{"formula": "Ta2Ti3Ge", "sg": "R-3m", "xc": "DFT-PBEsol", "lowest optical phonon at the zone centre (negative if imaginary) [cm⁻¹]": 46.78}
{"formula": "Ti4CrBi2", "sg": "I4/mcm", "xc": "DFT-r2SCAN", "site moments (Ti) [μB]": 0.26, "site moments (Cr) [μB]": -1.10, "site moments (Bi) [μB]": -0.04}